Calculated properties

| formula | symmetry | case | functional | remark | result |
|---|---|---|---|---|---|
| Li4WO5 | P-1 | interstitial O | HSE06 hybrid DFT | - | transition level above valence band (+3/+2) 0.17 eV; transition level below conduction band (+3/+2) 4.89 eV; transition level above valence band (+2/+1) 0.69 eV; transition level below conduction band (+2/+1) 4.37 eV; transition level above valence band (+1/0) 1.74 eV; transition level below conduction band (+1/0) 3.32 eV |
| Pb2ZrTiO6 | P4mm, No. 99 | V_{O} defect, Wyckoff 4d, x = 0.26, y = 0.26, z = 0.35 | DD-RSH-CAM | further charges may be stable | transition level above valence band (+2/+1) 3.14 eV; transition level below conduction band (+2/+1) 0.75 eV; transition level above valence band (+1/0) 3.80 eV |
| 15R-SiC | R3m | interstitial Li | HSE06 hybrid DFT | - | transition level above valence band (+1/0) 2.81 eV; transition level below conduction band (+1/0) 0.05 eV |
| InSiS3 | C2/m, No. 12 | Cl_{S} defect, 4i Wyckoff site with reduced coordinates (0.31, 0, 0.11) | r2SCAN+rVV10 with HSE06 band edges | further charges may be stable | transition level above valence band (+1/-1) 1.62 eV; transition level below conduction band (+1/-1) 0.66 eV |
| ordered Mg0.5Zn0.5Te | P-4m2, No. 115 | H_{i} defect | DD-RSH-CAM | - | transition level above valence band (+1/-1) 1.46 eV; transition level below conduction band (+1/-1) 1.66 eV |
| Sr2(CN2)Cl2 | C2/m, No. 12 | N_{i} defect | r2SCAN with HSE06 band edges | - | transition level above valence band (+1/0) 2.93 eV; transition level below conduction band (+1/0) 2.53 eV; transition level above valence band (0/-1) 3.15 eV; transition level below conduction band (0/-1) 2.32 eV; transition level above valence band (-1/-2) 3.97 eV; transition level below conduction band (-1/-2) 1.49 eV |
| CdAl4Sb4S | R3m, No. 160 | S_{Sb} defect, Wyckoff position 3a (0, 0, 0.95) | HSE06 hybrid DFT | further charges may be stable | transition level above valence band (+1/0) 1.32 eV; transition level below conduction band (+1/0) 0.02 eV |
| beta-ZrNBr | - | O_{N} defect | HSE06 hybrid DFT | - | transition level above valence band (+1/0) 2.27 eV; transition level below conduction band (+1/0) 0.10 eV |
| La2(SeO3)3 | Pnma, No. 62 | Zr_{La} defect | HSE06 hybrid DFT | - | transition level above valence band (+1/-1) 2.91 eV; transition level below conduction band (+1/-1) 2.14 eV; transition level above valence band (-1/-3) 3.93 eV; transition level below conduction band (-1/-3) 1.12 eV |
| hexagonal La2O3 | P-3m1, No. 164 | Si_{La}-Zr_{La} complex | r2SCAN meta-GGA | the host may rearrange around Si_La–Zr_La(0); the host may rearrange around Si_La–Zr_La(-2) | transition level above valence band (0/-2) 4.06 eV |
| celsian-type BaAl2Ge2O8 | - | Al_{Ge} defect, on the 8f position with (x, y, z) = (0.14, 0.07, 0.89) | HSE06 hybrid DFT | - | transition level above valence band (0/-1) 1.55 eV; transition level below conduction band (0/-1) 4.38 eV |
| T2-MgAl2C2 | P-3m1, No. 164 | Be_{Al} defect | r2SCAN with HSE06 band edges | - | transition level above valence band (0/-1) 0.02 eV; transition level below conduction band (0/-1) 2.47 eV |
| HgCd2S3 | Cmc21, No. 36 | F_{S} defect, Wyckoff position 4a (0, 0.17, 0.62) | r2SCAN+rVV10 with HSE06 band edges | - | transition level above valence band (+1/-1) 1.39 eV; transition level below conduction band (+1/-1) 0.23 eV |
| Bi25GaO39 | P1, No. 1 | Pb_{Bi} defect, Wyckoff position 1a (0.25, 0.07, 0.58) | HSE06 hybrid DFT | - | transition level above valence band (+2/+1) 0.57 eV; transition level below conduction band (+2/+1) 2.85 eV; transition level above valence band (+1/-1) 0.69 eV; transition level below conduction band (+1/-1) 2.74 eV |
| Sr2RhTaO6 | I4/m, No. 87 | V_{O} defect, Wyckoff site 8h, x = 0.22, y = 0.29, z = 0 | HSE06 hybrid DFT | further charges may be stable | transition level above valence band (+2/+1) 0.56 eV; transition level below conduction band (+2/+1) 2.46 eV; transition level above valence band (+1/0) 1.48 eV; transition level below conduction band (+1/0) 1.54 eV |
| Na5Nd4Si4O16F | I-4, No. 82 | V_{F} defect | HSE06 hybrid DFT | further charges may be stable; 4f levels left out | transition level above valence band (+1/0) 4.98 eV; transition level below conduction band (+1/0) 1.34 eV; transition level above valence band (0/-1) 5.73 eV; transition level below conduction band (0/-1) 0.60 eV |
| CaB4S7 | Pmn21, No. 31 | S_{B} defect, 4b site (0.12, 0.67, 0.37) | HSE06 hybrid DFT | further charges may be stable | transition level above valence band (-1/-3) 2.99 eV; transition level below conduction band (-1/-3) 0.79 eV |
| anatase (TiO2) | - | W_{i} defect | HSE06 hybrid DFT | - | transition level above valence band (+4/+3) 3.24 eV; transition level below conduction band (+4/+3) 0.43 eV |
| MgHgSi2P4 | I-4, No. 82 | As_{Si} defect, Wyckoff 2d, x = 0, y = 0.5, z = 0.75 | r2SCAN with HSE06 band edges | - | transition level above valence band (+1/0) 1.60 eV; transition level below conduction band (+1/0) 0.60 eV; transition level above valence band (0/-1) 1.86 eV; transition level below conduction band (0/-1) 0.34 eV |
| monoclinic ZrO2 | P21/c, No. 14 | Ca_{Zr}-F_{i} complex | PBE0 | Ca_Zr–F_i(-1) can rearrange into a lower defect; the host may rearrange around Ca_Zr–F_i(-1); Ca_Zr–F_i can rearrange into a lower defect | transition level above valence band (-1/-3) 2.48 eV |
| AgHg2GaS4 | I-42m, No. 121 | V_{S} defect | DD-RSH-CAM | further charges may be stable | transition level above valence band (+2/0) 1.13 eV; transition level below conduction band (+2/0) 0.39 eV |
| GaN | - | Mn_{Ga}-H_{i} complex | r2SCAN meta-GGA | - | transition level above valence band (+2/+1) 0.13 eV; transition level above valence band (+1/0) 0.92 eV |
| Ruddlesden–Popper NaNdTiO4 | P4/nmm, No. 129 | V_{O} defect, crystallographic site 2c, frac. coords. [0.25, 0.25, 0.91] | r2SCAN with HSE06 band edges | The perfect crystal gains by a distortion that a defect or a carrier set off in another calculation, so it is probably unstable at 0 K, and these numbers are for the undistorted form; 4f levels left out | transition level above valence band (+2/+1) 3.55 eV; transition level below conduction band (+2/+1) 0.73 eV; transition level above valence band (+1/0) 3.75 eV; transition level below conduction band (+1/0) 0.53 eV |
| Na2Sb4O7 | C2/c | F on O's site, site 8f at 0.14 0.14 0.49 | r2SCAN with HSE06 band edges | - | transition level above valence band (+1/-1) 2.90 eV; transition level below conduction band (+1/-1) 1.14 eV |
| Pd3P2S8 | P-3m1, No. 164 | As_{S} defect, 6i Wyckoff site with reduced coordinates (0.18, 0.82, 0.19) | r2SCAN+rVV10 with HSE06 band edges | - | transition level above valence band (+1/0) 0.65 eV; transition level below conduction band (+1/0) 1.95 eV; transition level above valence band (0/-1) 1.12 eV; transition level below conduction band (0/-1) 1.48 eV |
| beta-LiAsSe2 | - | As_{Se} defect, Wyckoff position 4a (0.26, 0.29, 0.28) | r2SCAN with HSE06 band edges | - | transition level above valence band (+3/+1) 0.02 eV; transition level below conduction band (+3/+1) 1.27 eV; transition level above valence band (+1/-1) 0.19 eV; transition level below conduction band (+1/-1) 1.09 eV |
| rutile GeO2 | P42/mnm, No. 136 | Si_{Ge}-V_{O} complex | PBE0 | - | transition level above valence band (+2/0) 3.09 eV |
| In3GaP4 | P-43m | P on In's site | r2SCAN with HSE06 band edges | - | transition level above valence band (+2/+1) 0.95 eV; transition level below conduction band (+2/+1) 0.62 eV; transition level above valence band (+1/0) 1.17 eV; transition level below conduction band (+1/0) 0.40 eV |
| Ir3Si5 | P21/c, No. 14 | Al_{Si} defect, Wyckoff 4e, x = 0.14, y = 0.11, z = 0.89 | r2SCAN with HSE06 band edges | - | transition level above valence band (0/-1) 0.01 eV; transition level below conduction band (0/-1) 1.49 eV |
| Pb5Zr4TiO15 | Cm, No. 8 | V_{O} defect, 4b site (0.16, 0.24, 0.12) | r2SCAN with HSE06 band edges | further charges may be stable | transition level above valence band (+2/0) 3.00 eV; transition level below conduction band (+2/0) 0.99 eV |
| MgO | - | V_{O}-H_{i} complex | HSE06 hybrid DFT | the atom fills the vacancy; at or just beyond a band edge in HSE06 | transition level above valence band (+1/-1) 6.53 eV; transition level below conduction band (+1/-1) 0.01 eV |
| Ti2RhIrAs2 | Pm | N on As's site, site 1b at 0.12 0.5 0.88 | HSE06 hybrid DFT | - | transition level above valence band (0/-1) 0.75 eV; transition level below conduction band (0/-1) 0.98 eV; transition level above valence band (-1/-2) 0.97 eV; transition level below conduction band (-1/-2) 0.75 eV; transition level above valence band (-2/-3) 1.18 eV; transition level below conduction band (-2/-3) 0.54 eV |